DFT results

Calculations on AgCu2Al4 [R-3m] (on the lattice of AgCu2Sn4) with PET-OMat-S (machine-learned potential) yield an elastic stiffness constant C11 of 47.37 GPa, an elastic stiffness constant C12 of -4.06 GPa, an elastic stiffness constant C13 of -10.33 GPa, an elastic stiffness constant C33 of 43.74 GPa and an elastic stiffness constant C44 of -10.08 GPa.